Calculated properties

NaNbS2 (P63/mmc) / PET-OMAD-S (machine-learned potential) / unit-cell volume 140.0 Å³ / number of atoms in the cell 8
AuCuSn2 (C2/m) / SCAN / volume of the unit cell (Z = 6) 484.4 Å³
Ti4CuInC2 (P-6m2) / HSE03 / cell volume V 111.9 Å³ / number of formula units Z 1
SnC6Si (Amm2) / GGA-PBEsol / conventional cell volume 276.5 Å³ / number of formula units Z 2
Mg5PdZn (P4/mmm) / PET-OMat-S (machine-learned potential) / unit cell volume 142.7 Å³ / number of formula units Z 1 / volume per atom 20.39 Å³
Rh2SbTe6 (R-3) / r2SCAN meta-GGA / volume of the conventional unit cell (hexagonal axes) 729.5 Å³ / number of atoms in the cell 27
TaNbAsP (Imm2) / r2SCAN-L / unit cell volume 134.2 Å³ / number of formula units Z 2
ScCr4As2 (P42/mnm) / GGA-PBE / volume of the unit cell (14 atoms) 196.3 Å³ / volume per atom 14.02 Å³
Ti9Ge7 (P312) / GGA-PBEsol / volume of the unit cell (Z = 1) 251.8 Å³ / volume per atom 15.74 Å³
TiNbN2 (P2/m) / r2SCAN meta-GGA / volume of the unit cell (Z = 3) 121.6 Å³
Sc2Se2S (Fddd) / r2SCAN meta-GGA / volume of the conventional unit cell (Z = 16) 1857 Å³
MnCdZn2O4 (Pm) / GGA-PBE / cell volume V 109.7 Å³ / number of formula units Z 1
Sr3HfTaNbO9 (Amm2) / r2SCAN meta-GGA / unit cell volume 402.0 Å³ / number of atoms in the cell 30
GdLuAu2 (Fm-3m) / r2SCAN meta-GGA / unit-cell volume (Z = 4) 361.6 Å³
MgTaN2 (R-3m) / GGA-PBEsol / volume of the conventional unit cell (hexagonal axes, Z = 3) 123.3 Å³
Cd3B2Pb3C2 (P-6m2) / GGA-PBE / conventional cell volume 200.4 Å³ / number of atoms in the cell 10
Cu2ZrSe3 (C2/m) / HSE06 hybrid DFT / unit cell volume (24 atoms) 515.3 Å³
C16H24B2P2 (P-1) / r2SCAN+rVV10 / cell volume (44 atoms) 407.9 Å³
Ti3N (R-3c) / GFN1-xTB (tight binding) / volume of the conventional unit cell (hexagonal axes, Z = 6) 328.6 Å³ / volume per atom 13.69 Å³
rocksalt chromium mononitride / PET-OMat-S (machine-learned potential) (remark: not the ground state) / volume of the conventional unit cell 70.38 Å³ / number of atoms in the cell 8 / volume per atom 8.797 Å³
MnTeO4 (Cmmm) / r2SCAN+U / unit cell volume 143.3 Å³ / number of atoms in the cell 12
ScTa4C4 (P-3m1) / r2SCAN meta-GGA / unit cell volume 110.3 Å³ / number of formula units Z 1
CuMg24Zn7Te32 (P-42m) / r2SCAN+rVV10 / unit-cell volume 2045 Å³ / number of formula units Z 1
Y8Pd2Pt (C2/m) / r2SCAN meta-GGA / cell volume (22 atoms) 583.7 Å³